Simulation summary

According to r2SCAN, SrCaAu10 (Pmmm) has a 44 component of the elastic stiffness tensor in Voigt notation of 28.3 GPa, a 55 component of the elastic stiffness tensor in Voigt notation of 21.4 GPa and a 66 component of the elastic stiffness tensor in Voigt notation of 22.8 GPa.
According to r2SCAN, Ti₂Bi intermetallic (#139) has a 11 component of the elastic stiffness tensor in Voigt notation of 113 GPa, a 12 component of the elastic stiffness tensor in Voigt notation of 46.0 GPa, a 13 component of the elastic stiffness tensor in Voigt notation of 55.2 GPa, a 33 component of the elastic stiffness tensor in Voigt notation of 144 GPa, a 44 component of the elastic stiffness tensor in Voigt notation of 25.5 GPa and a 66 component of the elastic stiffness tensor in Voigt notation of 56.0 GPa.
According to r2SCAN, holmium nickel boride (HoNiB₄) (#139) has a 11 component of the elastic stiffness tensor in Voigt notation of 410 GPa, a 12 component of the elastic stiffness tensor in Voigt notation of 113 GPa, a 13 component of the elastic stiffness tensor in Voigt notation of 63.7 GPa, a 33 component of the elastic stiffness tensor in Voigt notation of 503 GPa, a 44 component of the elastic stiffness tensor in Voigt notation of 125 GPa and a 66 component of the elastic stiffness tensor in Voigt notation of 146 GPa.
According to r2SCAN, Sr₂MgRh₂ intermetallic (#71) has a 44 component of the elastic stiffness tensor in Voigt notation of 19.5 GPa, a 55 component of the elastic stiffness tensor in Voigt notation of 28.6 GPa and a 66 component of the elastic stiffness tensor in Voigt notation of 31.4 GPa.
At the r2SCAN level, Co₂₄Pt₅ intermetallic (#217) shows a 11 component of the elastic stiffness tensor in Voigt notation of 360 GPa, a 12 component of the elastic stiffness tensor in Voigt notation of 154 GPa and a 44 component of the elastic stiffness tensor in Voigt notation of 50.9 GPa.
According to r2SCAN, Ca₂RhPdSn₄ intermetallic (#38) has a 44 component of the elastic stiffness tensor in Voigt notation of 28.7 GPa, a 55 component of the elastic stiffness tensor in Voigt notation of 31.2 GPa and a 66 component of the elastic stiffness tensor in Voigt notation of 59.6 GPa.
At the r2SCAN level, Y6PtAg5 (Cmmm) shows a 44 component of the elastic stiffness tensor in Voigt notation of 33.8 GPa, a 55 component of the elastic stiffness tensor in Voigt notation of 33.4 GPa and a 66 component of the elastic stiffness tensor in Voigt notation of 27.2 GPa.
At the r2SCAN+U level, NiSn(BO₃)₂ (#148) shows a 11 component of the elastic stiffness tensor in Voigt notation of 375 GPa, a 12 component of the elastic stiffness tensor in Voigt notation of 129 GPa, a 13 component of the elastic stiffness tensor in Voigt notation of 104 GPa, a 33 component of the elastic stiffness tensor in Voigt notation of 222 GPa, a 44 component of the elastic stiffness tensor in Voigt notation of 76.9 GPa and a 14 component of the elastic stiffness tensor in Voigt notation of 23.1 GPa.
According to r2SCAN, TiSi₂O₆ (#15) has a 44 component of the elastic stiffness tensor in Voigt notation of 66.2 GPa, a 55 component of the elastic stiffness tensor in Voigt notation of 71.5 GPa, a 66 component of the elastic stiffness tensor in Voigt notation of 82.0 GPa, a 15 component of the elastic stiffness tensor in Voigt notation of 16.1 GPa, a 25 component of the elastic stiffness tensor in Voigt notation of -4.3 GPa and a 35 component of the elastic stiffness tensor in Voigt notation of -16.4 GPa.
According to r2SCAN, strontium magnesium tin germanide (SrMg₂SnGe) (#107) has a 11 component of the elastic stiffness tensor in Voigt notation of 95.7 GPa, a 12 component of the elastic stiffness tensor in Voigt notation of 12.7 GPa, a 13 component of the elastic stiffness tensor in Voigt notation of 27.4 GPa, a 33 component of the elastic stiffness tensor in Voigt notation of 90.6 GPa, a 44 component of the elastic stiffness tensor in Voigt notation of 25.8 GPa and a 66 component of the elastic stiffness tensor in Voigt notation of 22.9 GPa.
According to r2SCAN+rVV10, C14H13AgF6N5P (P-1) has a 11 component of the elastic stiffness tensor in Voigt notation of 22.3 GPa, a 12 component of the elastic stiffness tensor in Voigt notation of 11.6 GPa, a 13 component of the elastic stiffness tensor in Voigt notation of 20.5 GPa, a 22 component of the elastic stiffness tensor in Voigt notation of 21.1 GPa, a 23 component of the elastic stiffness tensor in Voigt notation of 13.0 GPa and a 33 component of the elastic stiffness tensor in Voigt notation of 40.5 GPa.
At the r2SCAN level, BaRu2O6 (P-31m) shows a 11 component of the elastic stiffness tensor in Voigt notation of 203 GPa, a 12 component of the elastic stiffness tensor in Voigt notation of 113 GPa, a 13 component of the elastic stiffness tensor in Voigt notation of 60.7 GPa, a 33 component of the elastic stiffness tensor in Voigt notation of 103 GPa, a 44 component of the elastic stiffness tensor in Voigt notation of 34.2 GPa and a 15 component of the elastic stiffness tensor in Voigt notation of 14.8 GPa.
At the r2SCAN level, K₂Si₄O₉ (#2) shows a 24 component of the elastic stiffness tensor in Voigt notation of -5.7 GPa, a 25 component of the elastic stiffness tensor in Voigt notation of -2.4 GPa, a 26 component of the elastic stiffness tensor in Voigt notation of -3.1 GPa, a 34 component of the elastic stiffness tensor in Voigt notation of -6.9 GPa, a 35 component of the elastic stiffness tensor in Voigt notation of 0.2 GPa and a 36 component of the elastic stiffness tensor in Voigt notation of -3.1 GPa.
At the r2SCAN level, Ga₂Se₂S (#9) shows a 11 component of the elastic stiffness tensor in Voigt notation of 55.6 GPa, a 12 component of the elastic stiffness tensor in Voigt notation of 15.0 GPa, a 13 component of the elastic stiffness tensor in Voigt notation of 19.3 GPa, a 22 component of the elastic stiffness tensor in Voigt notation of 48.0 GPa, a 23 component of the elastic stiffness tensor in Voigt notation of 25.8 GPa and a 33 component of the elastic stiffness tensor in Voigt notation of 101 GPa.
According to r2SCAN, Nb₂SnC MAX phase (#194) has a 11 component of the elastic stiffness tensor in Voigt notation of 262 GPa, a 12 component of the elastic stiffness tensor in Voigt notation of 104 GPa, a 13 component of the elastic stiffness tensor in Voigt notation of 136 GPa, a 33 component of the elastic stiffness tensor in Voigt notation of 267 GPa and a 44 component of the elastic stiffness tensor in Voigt notation of 105 GPa.
At the r2SCAN level, Cu₂C₂N₃H₂Br₂ (#15) shows a 46 component of the elastic stiffness tensor in Voigt notation of -0.6 GPa.
At the r2SCAN level, Sc₆Ag₅In intermetallic (#65) shows a 44 component of the elastic stiffness tensor in Voigt notation of 52.7 GPa, a 55 component of the elastic stiffness tensor in Voigt notation of 54.9 GPa and a 66 component of the elastic stiffness tensor in Voigt notation of 22.7 GPa.
According to r2SCAN, VSi2 (Fddd) has a 11 component of the elastic stiffness tensor in Voigt notation of 444 GPa, a 12 component of the elastic stiffness tensor in Voigt notation of 39.2 GPa, a 13 component of the elastic stiffness tensor in Voigt notation of 112 GPa, a 22 component of the elastic stiffness tensor in Voigt notation of 309 GPa, a 23 component of the elastic stiffness tensor in Voigt notation of 108 GPa and a 33 component of the elastic stiffness tensor in Voigt notation of 427 GPa.
At the r2SCAN level, VRuB (P-62m) shows a 11 component of the elastic stiffness tensor in Voigt notation of 516 GPa, a 12 component of the elastic stiffness tensor in Voigt notation of 199 GPa, a 13 component of the elastic stiffness tensor in Voigt notation of 187 GPa, a 33 component of the elastic stiffness tensor in Voigt notation of 481 GPa and a 44 component of the elastic stiffness tensor in Voigt notation of 198 GPa.
According to r2SCAN+U, MnAlTeO₆ (#15) has a 46 component of the elastic stiffness tensor in Voigt notation of 2.3 GPa.
According to r2SCAN+U, BaCo₂(PO₄)₂ (#14) has a 11 component of the elastic stiffness tensor in Voigt notation of 84.5 GPa, a 12 component of the elastic stiffness tensor in Voigt notation of 40.6 GPa, a 13 component of the elastic stiffness tensor in Voigt notation of 51.7 GPa, a 22 component of the elastic stiffness tensor in Voigt notation of 99.2 GPa, a 23 component of the elastic stiffness tensor in Voigt notation of 52.5 GPa and a 33 component of the elastic stiffness tensor in Voigt notation of 144 GPa.
At the r2SCAN level, zircon-type ScPO₄ (#141) shows a 11 component of the elastic stiffness tensor in Voigt notation of 300 GPa, a 12 component of the elastic stiffness tensor in Voigt notation of 43.8 GPa, a 13 component of the elastic stiffness tensor in Voigt notation of 123 GPa, a 33 component of the elastic stiffness tensor in Voigt notation of 417 GPa, a 44 component of the elastic stiffness tensor in Voigt notation of 104 GPa and a 66 component of the elastic stiffness tensor in Voigt notation of 37.6 GPa.
At the r2SCAN+U level, Sr3YCoO6 (R-3c) shows a 11 component of the elastic stiffness tensor in Voigt notation of 204 GPa, a 12 component of the elastic stiffness tensor in Voigt notation of 74.9 GPa, a 13 component of the elastic stiffness tensor in Voigt notation of 64.1 GPa, a 33 component of the elastic stiffness tensor in Voigt notation of 300 GPa, a 44 component of the elastic stiffness tensor in Voigt notation of 72.7 GPa and a 14 component of the elastic stiffness tensor in Voigt notation of 8.2 GPa.
According to r2SCAN, yttrium copper germanide (YCu₆Ge₂) (#123) has a 11 component of the elastic stiffness tensor in Voigt notation of 210 GPa, a 12 component of the elastic stiffness tensor in Voigt notation of 44.1 GPa, a 13 component of the elastic stiffness tensor in Voigt notation of 108 GPa, a 33 component of the elastic stiffness tensor in Voigt notation of 174 GPa, a 44 component of the elastic stiffness tensor in Voigt notation of 65.7 GPa and a 66 component of the elastic stiffness tensor in Voigt notation of 29.4 GPa.
At the r2SCAN+U level, CsNiPO₄·6H₂O (#216) (remark: elastically unstable) shows a 11 component of the elastic stiffness tensor in Voigt notation of 55.3 GPa, a 12 component of the elastic stiffness tensor in Voigt notation of 49.1 GPa and a 44 component of the elastic stiffness tensor in Voigt notation of -14.2 GPa.
According to r2SCAN, YRuGa₃ intermetallic (#221) has a 11 component of the elastic stiffness tensor in Voigt notation of 184 GPa, a 12 component of the elastic stiffness tensor in Voigt notation of 89.8 GPa and a 44 component of the elastic stiffness tensor in Voigt notation of 82.5 GPa.
At the r2SCAN level, CaZnOSe (#36) shows a 44 component of the elastic stiffness tensor in Voigt notation of 29.8 GPa, a 55 component of the elastic stiffness tensor in Voigt notation of 26.8 GPa and a 66 component of the elastic stiffness tensor in Voigt notation of 37.9 GPa.
According to r2SCAN, V2RuPt (Cmmm) has a 44 component of the elastic stiffness tensor in Voigt notation of 178 GPa, a 55 component of the elastic stiffness tensor in Voigt notation of 141 GPa and a 66 component of the elastic stiffness tensor in Voigt notation of 145 GPa.
At the r2SCAN+rVV10 level, CaMg₅Bi₄ intermetallic (#164) shows a 11 component of the elastic stiffness tensor in Voigt notation of 73.3 GPa, a 12 component of the elastic stiffness tensor in Voigt notation of 33.2 GPa, a 13 component of the elastic stiffness tensor in Voigt notation of 20.9 GPa, a 33 component of the elastic stiffness tensor in Voigt notation of 74.4 GPa, a 44 component of the elastic stiffness tensor in Voigt notation of 19.2 GPa and a 14 component of the elastic stiffness tensor in Voigt notation of -3.0 GPa.
According to r2SCAN+U, magnesium manganese oxide (Mg₈Mn₃O₁₁) (#166) has a 11 component of the elastic stiffness tensor in Voigt notation of 319 GPa, a 12 component of the elastic stiffness tensor in Voigt notation of 87.1 GPa, a 13 component of the elastic stiffness tensor in Voigt notation of 79.5 GPa, a 33 component of the elastic stiffness tensor in Voigt notation of 348 GPa, a 44 component of the elastic stiffness tensor in Voigt notation of 98.6 GPa and a 14 component of the elastic stiffness tensor in Voigt notation of -17.3 GPa.
At the r2SCAN level, Y₄CuGa₃ intermetallic (#123) shows a 11 component of the elastic stiffness tensor in Voigt notation of 130 GPa, a 12 component of the elastic stiffness tensor in Voigt notation of 28.3 GPa, a 13 component of the elastic stiffness tensor in Voigt notation of 55.5 GPa, a 33 component of the elastic stiffness tensor in Voigt notation of 108 GPa, a 44 component of the elastic stiffness tensor in Voigt notation of 53.6 GPa and a 66 component of the elastic stiffness tensor in Voigt notation of 28.6 GPa.
According to r2SCAN, manganese chromium selenide (Mn₃CrSe₆) (#146) has a 15 component of the elastic stiffness tensor in Voigt notation of 2.8 GPa.